Computed values

r2SCAN+rVV10 predicts that Hf5N4Se4 (P2/m) has an E_coh per atom of 6.69 eV atom⁻¹.